When Zr6Zn23C (Fm-3m) is calculated with r²SCAN, the formation energy relative to the convex hull is 0.0 meV per atom, the cohesive energy of the solid is 2.88 eV atom⁻¹, the electronic DOS g(E_F) is 0.42 per eV per atom, the band-structure Sommerfeld coefficient γ_band is 30.0 mJ/(mol K²) and the volumetric mass density is 7.63 g/cm³. When Al3Pd2Sc3 (No. 189) is calculated with r²SCAN, the formation energy relative to the convex hull is 107 meV per atom, the cohesive energy of the solid is 4.58 eV atom⁻¹, the electronic DOS g(E_F) is 0.60 per eV per atom, the band-structure Sommerfeld coefficient γ_band is 11.36 mJ/(mol K²) and the volumetric mass density is 4.81 g/cm³. We ran r2SCAN, quasi-harmonic to first order, at constant pressure, with the electrons' part, if any on Mg2ZnSeS2 (Cmc21) and found that its heat capacity at constant pressure at 300 K (r2SCAN) is 135.6 J/(mol K). When CoCeKSe3 (No. 63) is calculated with r2SCAN+rVV10, the formation energy relative to the convex hull is 36 meV per atom, the cohesive energy of the solid is 4.48 eV atom⁻¹, the electronic DOS g(E_F) is 0.40 per eV per atom, the band-structure Sommerfeld coefficient γ_band is 5.70 mJ/(mol K²) and the volumetric mass density is 4.80 g/cm³. We ran r²SCAN on Cr3NiAg2Se8 (No. 166) and found that its formation energy relative to the convex hull is 15 meV per atom, its cohesive energy of the solid is 3.48 eV atom⁻¹, its electronic DOS g(E_F) is 0.32 per eV per atom, its band-structure Sommerfeld coefficient γ_band is 10.5 mJ/(mol K²) and its volumetric mass density is 5.92 g/cm³. When FeMnY2 (No. 160) is calculated with r2SCAN+rVV10, the formation energy relative to the convex hull is 219 meV per atom, the cohesive energy of the solid is 4.09 eV atom⁻¹, the electronic DOS g(E_F) is 0.76 per eV per atom, the band-structure Sommerfeld coefficient γ_band is 7.20 mJ/(mol K²) and the volumetric mass density is 5.05 g/cm³. When Pt5Rh4Cr4 (No. 87) is calculated with r²SCAN, the formation energy relative to the convex hull is 54 meV per atom, the cohesive energy of the solid is 5.19 eV atom⁻¹, the electronic DOS g(E_F) is 0.95 per eV per atom, the band-structure Sommerfeld coefficient γ_band is 29.0 mJ/(mol K²), the volumetric mass density is 14.34 g/cm³ and the E_form (SOC) is -0.257 eV atom⁻¹. When GaZnRu2 (No. 139) is calculated with PBEsol+DMFT, the Sommerfeld parameter γ is 13.196 mJ/(mol K²). When a (0001) slab of Au4Nb (No. 166) (d_slab = 11.9 Å) is calculated with PBEsol+DMFT (remark: doubtful: the k-mesh, or the interpolation on it, may be too coarse), the Sommerfeld parameter γ is 7.300 mJ/(mol K²). We ran r²SCAN on V2Sb (No. 139) and found that its formation energy relative to the convex hull is 0.0 meV per atom, its cohesive energy of the solid is 4.24 eV atom⁻¹, its electronic DOS g(E_F) is 0.38 per eV per atom, its band-structure Sommerfeld coefficient γ_band is 2.70 mJ/(mol K²), its volumetric mass density is 6.79 g/cm³ and its E_form (SOC) is -0.276 eV atom⁻¹. When Pd3PuK2H12 (No. 166) is calculated with r²SCAN, the formation energy relative to the convex hull is 45 meV per atom, the cohesive energy of the solid is 2.77 eV atom⁻¹, the electronic DOS g(E_F) is 0.18 per eV per atom, the band-structure Sommerfeld coefficient γ_band is 7.7 mJ/(mol K²), the volumetric mass density is 5.23 g/cm³ and the E_form (SOC) is -0.254 eV atom⁻¹. We ran PBEsol+DMFT on SnInMnMo3C2 (No. 156) ((1+1) SL) and found that its Sommerfeld parameter γ is 22.288 mJ/(mol K²). We ran r²SCAN on InAuMg (No. 216) and found that its softest optical mode frequency at q = 0 (negative if unstable) is 128.7 cm^-1, its isotropically averaged linear thermal expansion coefficient (TEC) at 300 K is 14.20 ×10⁻⁶ K⁻¹, its Grüneisen parameter at 300 K is 1.756, its constant-pressure heat capacity at 300 K is 74.40 J/(mol K) and its S(298.15 K) is 121.14 J/(mol K). We ran r2SCAN+rVV10 on Rb6OTe2 (No. 164) and found that its vibrational contribution to the entropy at 50 K is 106.2 J/(mol K), its vibrational contribution to the entropy at 100 K is 224.1 J/(mol K), its vibrational contribution to the entropy at 200 K is 365.4 J/(mol K), its vibrational contribution to the entropy at 298 K is 451.8 J/(mol K), its vibrational contribution to the entropy at 600 K is 606.6 J/(mol K) and its vibrational contribution to the entropy at 1000 K is 720.9 J/(mol K). We ran r²SCAN on ZnCuMg14 (No. 187) and found that its formation energy relative to the convex hull is 62 meV per atom, its cohesive energy of the solid is 1.81 eV atom⁻¹, its electronic DOS g(E_F) is 0.35 per eV per atom, its band-structure Sommerfeld coefficient γ_band is 13.3 mJ/(mol K²) and its volumetric mass density is 2.34 g/cm³. When V4Eu3CaO12 (No. 6) is calculated with r2SCAN+U, the formation energy relative to the convex hull is 0.0 meV per atom, the electronic DOS g(E_F) is 0.64 per eV per atom, the band-structure Sommerfeld coefficient γ_band is 30.2 mJ/(mol K²) and the volumetric mass density is 6.56 g/cm³. We ran r²SCAN on SnGeS2 (Pmm2) and found that its formation energy relative to the convex hull is 141 meV per atom, its cohesive energy of the solid is 3.52 eV atom⁻¹, its electronic DOS g(E_F) is 0.02 per eV per atom, its band-structure Sommerfeld coefficient γ_band is 0.20 mJ/(mol K²), its volumetric mass density is 4.56 g/cm³ and its E_form (SOC) is -0.253 eV atom⁻¹. When RbNbO3 (rubidium niobate) (No. 9) is calculated with r2SCAN, harmonic, at constant volume, the lattice specific heat at 298 K in the harmonic approximation (r2SCAN) is 100.0 J/(mol K). When Cu3TlTe3 (No. 148) is calculated with r2SCAN+rVV10, the formation energy relative to the convex hull is 41 meV per atom, the cohesive energy of the solid is 3.29 eV atom⁻¹, the electronic DOS g(E_F) is 0.63 per eV per atom, the band-structure Sommerfeld coefficient γ_band is 10.43 mJ/(mol K²), the volumetric mass density is 7.21 g/cm³ and the E_form (SOC) is -0.094 eV atom⁻¹. We ran self-consistent phonons (a learned potential corrected by r2SCAN, on DFT's structure as the potential relaxed it when warm) on chalcopyrite SnBeAs2 and found that its S_vib (600 K, SCPH, r2SCAN-corrected MLIP) is 180.8 J/(mol K), its vibrational free energy F_vib at T = 600 K (SCPH, r²SCAN-corrected ML potential) is -119.5 meV per atom, its SCPH volume V at T = 600 K with an interatomic potential corrected to the r2SCAN level is 22.59 Å³/atom and its degree of anharmonicity at 600 K (SCPH, machine-learned potential corrected to r2SCAN) is 0.263. We ran PBEsol+DMFT at 600 K with a fixed double counting on PtNiGe2 (No. 11) and found that its spectral weight on magnetic ions normalised to the total at the poorer edge of the DMFT energy gap, assigned 0 if there is no gap or a broad band sets it is 0.00 % and its electronic heat capacity coefficient by DMFT is 3.96 mJ/(mol K²). When Ni7TaP2 (No. 139) is calculated with r²SCAN, the formation energy relative to the convex hull is 33 meV per atom, the cohesive energy of the solid is 5.16 eV atom⁻¹, the electronic DOS g(E_F) is 0.76 per eV per atom, the band-structure Sommerfeld coefficient γ_band is 18.0 mJ/(mol K²), the volumetric mass density is 9.16 g/cm³ and the E_form (SOC) is -0.431 eV atom⁻¹. We ran PBEsol+DMFT on Ru5PdGe3 (No. 38) (using the PdPt5Ge3 cell parameters) and found that its Sommerfeld parameter γ is 41.580 mJ/(mol K²). We ran PET-MAD, harmonic, on a structure that the potential relaxed and DFT didn't on BaGe2O4 (No. 14) and found that its upper-to-lower edge frequency ratio of the lowest phonon band gap (machine-learning potential, 1 if no gap) is 1.07, its ZPE (MLIP) is 61.1 meV per atom and its vibrational entropy at 298 K from a machine-learning potential is 169.4 J/(mol K). When CrVO4-type InPO4 (Cmcm) is calculated with PBEsol, the softest optical mode frequency at q = 0 (negative if unstable) is 86.48 cm^-1, the isotropically averaged linear thermal expansion coefficient (TEC) at 300 K is 5.878 ×10⁻⁶ K⁻¹, the Grüneisen parameter at 300 K is 0.678, the constant-pressure heat capacity at 300 K is 101.34 J/(mol K) and the S(298.15 K) is 102.84 J/(mol K). When Rh2SnSb (Pmn21) is calculated with r²SCAN, the formation energy relative to the convex hull is 0.0 meV per atom, the cohesive energy of the solid is 4.73 eV atom⁻¹, the electronic DOS g(E_F) is 0.17 per eV per atom, the band-structure Sommerfeld coefficient γ_band is 1.56 mJ/(mol K²), the volumetric mass density is 10 g/cm³ and the E_form (SOC) is -0.547 eV atom⁻¹. We ran r²SCAN on zinc-blende magnesium telluride (MgTe) and found that its isotropically averaged linear thermal expansion coefficient (TEC) at 300 K is 5.700 ×10⁻⁶ K⁻¹, its Grüneisen parameter at 300 K is 0.562, its constant-pressure heat capacity at 300 K is 47.02 J/(mol K) and its S(298.15 K) is 75.24 J/(mol K). When MgTe (phase not stated) is measured, the standard entropy is 74.48 J/(mol K) (298.15 K). When L12 Pt3Co (+1% isotropic strain within the (110) plane) is calculated with PBEsol+DMFT, the Sommerfeld parameter γ is 79.16 mJ/(mol K²). When GaIrRhFe (No. 216) is calculated with r²SCAN, the formation energy relative to the convex hull is 1 meV per atom, the cohesive energy of the solid is 5.48 eV atom⁻¹, the electronic DOS g(E_F) is 0.53 per eV per atom, the band-structure Sommerfeld coefficient γ_band is 5.04 mJ/(mol K²), the volumetric mass density is 12.88 g/cm³ and the E_form (SOC) is -0.452 eV atom⁻¹. When Y3Mg2RhIr2Sn (Amm2) is calculated with r²SCAN, the formation energy relative to the convex hull is 37 meV per atom, the cohesive energy of the solid is 5.06 eV atom⁻¹, the electronic DOS g(E_F) is 0.59 per eV per atom, the band-structure Sommerfeld coefficient γ_band is 12.51 mJ/(mol K²), the volumetric mass density is 8.19 g/cm³ and the E_form (SOC) is -0.743 eV atom⁻¹. When AgCu5P (No. 123) is calculated with r²SCAN, the formation energy relative to the convex hull is 82 meV per atom, the cohesive energy of the solid is 3.65 eV atom⁻¹, the electronic DOS g(E_F) is 0.33 per eV per atom, the band-structure Sommerfeld coefficient γ_band is 5.39 mJ/(mol K²) and the volumetric mass density is 8.21 g/cm³. We ran r2SCAN+U on CrP3O9 (P21/c) and found that its vibrational contribution to the entropy at 50 K is 13 J/(mol K), its vibrational contribution to the entropy at 100 K is 43 J/(mol K), its vibrational contribution to the entropy at 200 K is 117 J/(mol K), its vibrational contribution to the entropy at 298 K is 185 J/(mol K), its vibrational contribution to the entropy at 600 K is 351 J/(mol K) and its vibrational contribution to the entropy at 1000 K is 498 J/(mol K).